First-principles data

r2SCAN+rVV10 gives the Pb(001)–ZrO2(−111) (baddeleyite structure) interface a separation between the metal and substrate slabs of 2.33 Å. r2SCAN+U gives cubic Cl6 Fr2 Na1 Pu1 (space group Fm-3m) an EFG Vzz (Cl) of 3.57 ×10²¹ V/m², an EFG asymmetry (Cl) of 0.03, a magnitude of e²qQ/h at the Cl site of 7.06 MHz and a highest nuclear quadrupole resonance frequency of chlorine of 3.53 MHz. r²SCAN gives orthorhombic La1 Rh1 Zn1 (space group Pnma) a DOS at EF of 0.49 per eV per atom. r2SCAN+rVV10 gives monoclinic Br3 Li1 Pu1 (space group P21/m) a conduction-band density-of-states effective mass of 11 m_e, an effective density of states at the conduction band edge at 300 K of 9.6e+20 cm⁻³, a separation between the lowest conduction band and the next one of the same spin of 0.00 eV, an absolute energy difference between the majority- and minority-spin conduction band edges of 0.96 eV, a hole effective mass of 3.3 m_e and a valence-band density-of-states effective mass of 2.6 m_e. r2SCAN+rVV10 gives monoclinic Au2 Br2 O1 Rb6 (space group C2/m) a mean Bader charge on rubidium atoms of 0.79 e, a mean Bader charge on gold atoms of -0.81 e, a mean Bader charge on oxygen atoms of -1.48 e and a mean Bader charge on bromine atoms of -0.83 e. r²SCAN predicts that tetragonal Rh1 Ti2 Zr1 (space group P4/mmm) has a minimum Ti–Rh interatomic distance of 2.68 Å and a minimum Zr–Ti interatomic distance of 2.98 Å. r2SCAN+rVV10 gives tetragonal C12H16AgClN4O6 (space group P-421c) an EFG Vzz (Ag) of -0.73 ×10²¹ V/m², an EFG asymmetry (Ag) of 0.00, an EFG Vzz (N) of -5.72 ×10²¹ V/m², an EFG asymmetry (N) of 0.12, a magnitude of e²qQ/h at the N site of 2.83 MHz and a highest nuclear quadrupole resonance frequency of nitrogen of 2.20 MHz. r²SCAN gives rhombohedral O6 Pb3 Te1 (space group R-3) an electron effective mass in the ab plane of 0.84 m_e and an electron m* (∥ c) of 1.8 m_e. r²SCAN predicts that tetragonal Ge1 Ru2 Y3 (space group P4/mmm) has an imaginary part of the interband dielectric function at 3 eV of 13 and an imaginary part of the interband dielectric function at 5 eV of 8.1. r2SCAN+U predicts that orthorhombic Cr2 Cu2 O7 (space group Fdd2) has a ΔE_hull of 62 meV atom⁻¹ and a theoretical density of 4.23 g/cm³. r2SCAN+rVV10 gives tetragonal Hg1 Mg1 P4 Sn2 (space group I-4) a Mg phonon band center of 251 cm⁻¹, a Hg phonon band center of 60 cm⁻¹, a Sn phonon band center of 135 cm⁻¹ and a P phonon band center of 281 cm⁻¹. r2SCAN+U gives RbK4Np3O12 (space group I4/mmm) a volume per atom of 16.9 A^3/atom. r²SCAN gives a (111)-oriented surface of cubic Co1 Pt1 Ti1 Zn1 (space group F-43m) (top layer half a plane of Co, then Zn) a workfunction of 4.07 eV. r²SCAN predicts that orthorhombic Pd7 Se4 (space group P21212) has a root-mean-square Fermi velocity of 0.29 ×10⁶ m/s, a logarithmic moment ωln of the Eliashberg function of 12 meV, an Allen–Dynes root-mean-square phonon frequency ω2 of 15 meV, a λ⟨ω²⟩ of 84 meV², a λ-weighted median phonon energy of 11 meV and a maximum phonon energy of 32 meV. r2SCAN+rVV10 gives rhombohedral Ge4 Mg1 Sn3 Te8 (space group R3m) a wavenumber of the softest optical phonon of 33 cm⁻¹ and a frequency of the highest optical mode at the Γ point (LO–TO splitting included) of 181 cm⁻¹. GGA-PBEsol gives tetragonal Ca3 Cu2 Mg1 (space group P4/mmm) ((100) in-plane biaxial strain of +0.5%) an electronic density of states near the Fermi level (within about 0.2 eV) of 0.825 states/eV per atom, an E_strain of 0.251 meV atom⁻¹ and an avg. in-plane stress (+ = tension) of 0.302 GPa.